Computed values

DFT-PBEsol run on Ra2SrPo3 (P-3m1) finished: volume = 44.9 Å3/atom
DFT-r2SCAN run on HfZrO4 (Pc), Al on Hf's site next to Ta on Hf's site, an ordered alloy (remark: some electrons of Al_Hf–Ta_Hf(-4) may be the host's own; Al_Hf–Ta_Hf(-4) may not be converged; some electrons of Al_Hf–Ta_Hf(-5) may be the host's own; Al_Hf–Ta_Hf(-5) may not be converged) finished: transition level (4-/5-) above E_v = 4.61 eV
HISS run on Rb2SiGeH6 (No. 6) finished: bulk modulus B_0 = 11 GPa
r²SCAN+rVV10 shifted to the HSE06 gap run on C16H12N2NiO5 (No. 2) finished: optical absorption edge at 1 μm⁻¹ (direct transitions only) = 4.01 eV, calculated E_onset − E_g = 0.45 eV, optical absorption edge at 10 μm⁻¹ (direct transitions only) = 4.48 eV, direct-transition absorption coefficient α(589 nm) = 0.00 per μm, photovoltaic efficiency limit of a 0.5 μm film from direct optical transitions = 0.3 %
DFT-r2SCAN run on Tb3WO6(BO3) (No. 173) finished: electric field gradient (EFG) V_zz at tungsten nuclei = -26.4 ×10²¹ V/m², tungsten electric field gradient (EFG) asymmetry parameter = 0.00, electric field gradient (EFG) V_zz at boron nuclei = 2.75 ×10²¹ V/m², boron electric field gradient (EFG) asymmetry parameter = 0.00, B NQCC (absolute value) = 2.70 MHz, position of the highest-frequency peak in the boron NQR spectrum = 1.35 MHz
DFT-r2SCAN run on CoPt6Zn (No. 123) finished: bare plasma frequency ω_pl = 5.83 eV, rms band velocity at the Fermi level = 4.97 ×10⁵ m/s, product of resistivity and mean free path = 7.76 ×10⁻¹⁶ Ω m², smallest intraband plasma frequency = 5.36 eV, ω_p,max = 6.05 eV, product of bulk resistivity and mean free path (ρ_0λ) along the optimal axis = 7.24 ×10⁻¹⁶ Ω m²
SevenNet-l3i5 (machine-learned potential) run on CsZnInF6 (P312) (remark: without LO-TO splitting) finished: ω_max(Γ) = 440 cm⁻¹
DFT-r2SCAN run on MnCu3 (No. 194) finished: smallest copper–copper separation d_min = 2.55 Å, Mn–Cu nearest-neighbor distance = 2.60 Å